DFT results

Compound & Functional & Remark & Result \\
\hline
CdSnAs$_2$ (100) (I-42d) deposited on InAs (100) (F-43m), coincidence cell 3 & r2SCAN+rVV10 & not checked against measurements & VBM of CdSnAs$_2$ relative to InAs 0.06 eV; CBM of CdSnAs$_2$ relative to InAs 0.04 eV \\
GaP (100) (F-43m) deposited on Bi$_2$MoO$_6$ (100) (Pca2$_1$) & r2SCAN+rVV10 with HSE06 band edges & - & VBM of GaP relative to Bi$_2$MoO$_6$ 2.63 eV; CBM of GaP relative to Bi$_2$MoO$_6$ 1.80 eV \\
I41/a BaMoO4(001) on I41/amd BaCu2O2(001) & r2SCAN+rVV10 with HSE06 band edges & - & VBM of BaMoO$_4$ relative to BaCu$_2$O$_2$ -3.32 eV; CBM of BaMoO$_4$ relative to BaCu$_2$O$_2$ -0.377 eV \\
F-43m BeS(110) on R-3 Ba2BiSbO6(11-20) & r2SCAN+rVV10 with HSE06 band edges & - & VBM of BeS relative to Ba$_2$BiSbO$_6$ 0.56 eV; CBM of BeS relative to Ba$_2$BiSbO$_6$ 1.94 eV \\
PbS (110) (Fm-3m) deposited on PbTiO$_3$ (100) (P4mm), coincidence cell 2 & r2SCAN+rVV10 with HSE06 band edges & - & VBM of PbS relative to PbTiO$_3$ 1.53 eV; CBM of PbS relative to PbTiO$_3$ -0.880 eV \\
InNbO$_4$ (010) (P2/c) deposited on Ca$_2$Al$_2$O$_5$ (010) (Ima2) & r2SCAN+rVV10 with HSE06 band edges & - & VBM of InNbO$_4$ relative to Ca$_2$Al$_2$O$_5$ -0.982 eV; CBM of InNbO$_4$ relative to Ca$_2$Al$_2$O$_5$ -1.40 eV \\
I4/mmm Ba2SnO4(001) on I4/mmm Ca4P2O(101), fit 2 & r2SCAN+rVV10 with HSE06 band edges & - & VBM of Ba$_2$SnO$_4$ relative to Ca$_4$P$_2$O -3.00 eV; CBM of Ba$_2$SnO$_4$ relative to Ca$_4$P$_2$O -0.615 eV \\
CuScS$_2$ (11-20) (P3m1) deposited on SrTiN$_2$ (001) (P4/nmm) & r2SCAN+rVV10 with HSE06 band edges & - & VBM of CuScS$_2$ relative to SrTiN$_2$ 0.415 eV; CBM of CuScS$_2$ relative to SrTiN$_2$ 0.346 eV \\